DFT results

formula & symmetry & theory & result \\
\hline
ThRu3Si2 & P6/mmm, hexagonal & r²SCAN & interband ε2 (3 eV) 15; interband ε2 (5 eV) 7.0 \\
Mg2Pt3Sn2 & R3m & r²SCAN & interband ε2 (0.5 eV) 80; interband ε2 (0.75 eV) 43; interband ε2 (1 eV) 28; interband ε2 (1.25 eV) 20; interband ε2 (1.5 eV) 19; interband ε2 (2 eV) 13 \\
Li8SrCd4 & I4/mmm, tetragonal & r²SCAN & interband ε2 (0.5 eV) 48; interband ε2 (0.75 eV) 27; interband ε2 (1 eV) 19; interband ε2 (1.25 eV) 19; interband ε2 (1.5 eV) 14; interband ε2 (2 eV) 6.0 \\
Ba3Rh4In2 & C2/m, monoclinic & r²SCAN & interband ε2 (3 eV) 11; interband ε2 (5 eV) 3.3 \\
SrPt2Au4 & I4/mmm, tetragonal & r²SCAN & interband ε2 (3 eV) 12; interband ε2 (5 eV) 6.0 \\
LaAgZn2 & F-43m, cubic & r²SCAN & interband ε2 (0.5 eV) 48; interband ε2 (0.75 eV) 34; interband ε2 (1 eV) 29; interband ε2 (1.25 eV) 49; interband ε2 (1.5 eV) 38; interband ε2 (2 eV) 14 \\
Ba2NiAs2 & C2/m & r2SCAN+rVV10 & interband ε2 (3 eV) 6.6; interband ε2 (5 eV) 7.2 \\
Ir2CrAl & P4/mmm, tetragonal & r²SCAN & interband ε2 (3 eV) 28; interband ε2 (5 eV) 8.0 \\
YAu4Bi & F-43m, cubic & r²SCAN & interband ε2 (3 eV) 17; interband ε2 (5 eV) 6.2 \\
Ba3In2Sn4 & C2/m, monoclinic & r²SCAN & interband ε2 (0.5 eV) 15; interband ε2 (0.75 eV) 17; interband ε2 (1 eV) 21; interband ε2 (1.25 eV) 21; interband ε2 (1.5 eV) 18; interband ε2 (2 eV) 22 \\
Hf3NbRu4 & Pmmm & r²SCAN & interband ε2 (0.5 eV) 54; interband ε2 (0.75 eV) 45; interband ε2 (1 eV) 33; interband ε2 (1.25 eV) 25; interband ε2 (1.5 eV) 21; interband ε2 (2 eV) 25 \\
CuInGa & P42/mmc, tetragonal & r²SCAN & interband ε2 (0.5 eV) 51; interband ε2 (0.75 eV) 37; interband ε2 (1 eV) 26; interband ε2 (1.25 eV) 15; interband ε2 (1.5 eV) 16; interband ε2 (2 eV) 29 \\
Zr8N7 & C2/m & r²SCAN & interband ε2 (0.5 eV) 105; interband ε2 (0.75 eV) 76; interband ε2 (1 eV) 57; interband ε2 (1.25 eV) 45; interband ε2 (1.5 eV) 30; interband ε2 (2 eV) 14 \\
Ba4Se3Cl & I4/mmm, tetragonal & r2SCAN+rVV10 & interband ε2 (0.5 eV) 1.9; interband ε2 (0.75 eV) 0.47; interband ε2 (1 eV) 0.23; interband ε2 (1.25 eV) 0.10; interband ε2 (1.5 eV) 0.05; interband ε2 (2 eV) 0.02 \\
LaMg3Zn2 & C2/m, monoclinic & r²SCAN & interband ε2 (0.5 eV) 86; interband ε2 (0.75 eV) 52; interband ε2 (1 eV) 33; interband ε2 (1.25 eV) 26; interband ε2 (1.5 eV) 23; interband ε2 (2 eV) 21 \\
Y2NiAl4Ge2 & I4/mmm, tetragonal & r²SCAN & interband ε2 (3 eV) 17; interband ε2 (5 eV) 11 \\
Ca2IrSn8 & P4/mmm & r²SCAN & interband ε2 (0.5 eV) 108; interband ε2 (0.75 eV) 101; interband ε2 (1 eV) 78; interband ε2 (1.25 eV) 58; interband ε2 (1.5 eV) 42; interband ε2 (2 eV) 27 \\
NbPt12In3 & P4/mmm & r²SCAN & interband ε2 (3 eV) 20; interband ε2 (5 eV) 6.9 \\
Sr3Zn3Si & C2/m, monoclinic & r²SCAN & interband ε2 (0.5 eV) 37; interband ε2 (0.75 eV) 27; interband ε2 (1 eV) 28; interband ε2 (1.25 eV) 21; interband ε2 (1.5 eV) 16; interband ε2 (2 eV) 12 \\
Sr2Pd3AuSi4 & P-4m2, tetragonal & r²SCAN & interband ε2 (0.5 eV) 53; interband ε2 (0.75 eV) 29; interband ε2 (1 eV) 20; interband ε2 (1.25 eV) 16; interband ε2 (1.5 eV) 14; interband ε2 (2 eV) 9.2 \\
CaLaAg4 & F-43m, cubic & r²SCAN & interband ε2 (0.5 eV) 101; interband ε2 (0.75 eV) 77; interband ε2 (1 eV) 29; interband ε2 (1.25 eV) 21; interband ε2 (1.5 eV) 17; interband ε2 (2 eV) 10 \\
SrPd2As2 & I4/mmm & r²SCAN & interband ε2 (0.5 eV) 31; interband ε2 (0.75 eV) 17; interband ε2 (1 eV) 12; interband ε2 (1.25 eV) 8.7; interband ε2 (1.5 eV) 11; interband ε2 (2 eV) 12 \\
Hf6Ni2N & C2/m, monoclinic & r²SCAN & interband ε2 (0.5 eV) 61; interband ε2 (0.75 eV) 46; interband ε2 (1 eV) 38; interband ε2 (1.25 eV) 30; interband ε2 (1.5 eV) 27; interband ε2 (2 eV) 19 \\
Zr2PtGa8 & P4/mmm & r²SCAN & interband ε2 (0.5 eV) 112; interband ε2 (0.75 eV) 63; interband ε2 (1 eV) 42; interband ε2 (1.25 eV) 35; interband ε2 (1.5 eV) 25; interband ε2 (2 eV) 19 \\